Computed values

r2SCAN+U and HSE06 run on ordered Sr1.5Ca0.5MnO4 (P4mm) (remark: signs depend on the cell's orientation) finished: d15 coefficient = 4.1 pC/N, d31 coefficient = 0.1 pC/N, d33 coefficient = -1.0 pC/N
r2SCAN meta-GGA run on ScLuCF2 (C2/m) (remark: doubtful) finished: directional harmonic mean hole mass ⟨1/mh*⟩⁻¹ = 1.263 m0
HSE12 run on PtNbSi (Pnma) finished: computed band gap = 0.0 eV
r2SCAN meta-GGA run on Au2Ag (Cmcm) finished: CIELAB lightness L* = 92, a* value = 0.00, b* = 37, C*ab = 37
r2SCAN meta-GGA run on GaP3O9 (P2_1/c) finished: frequency of the most intense IR-active phonon = 969 cm^-1, intensity of the strongest IR band = 1673 km/mol, total infrared absorption intensity = 9771 km/mol, ωLO,max = 1347 cm^-1
HSE06 hybrid DFT run on zinc-blende ZnS, S antisite on the Zn site finished: free-to-bound emission linewidth at 300 K (hole capture in charge state -1) = 0.62 eV
r2SCAN meta-GGA run on amorphous molybdenum-boron (72 at.% Mo and 28 at.% B) (remark: a learned potential made the glass; this method failed its lab check) finished: κ_total(100 K) = 2.26 W/(m·K), κ_total(150 K) = 3.23 W/(m·K), κ_total(200 K) = 4.16 W/(m·K), κ_total(250 K) = 5.08 W/(m·K), κ_total(400 K) = 7.84 W/(m·K), κ_total(500 K) = 9.70 W/(m·K)
MGGAC run on CsAlTe2 (I4/mcm), (100) surface, 9.0 Å film finished: E_vac − E_VBM = 5.9 eV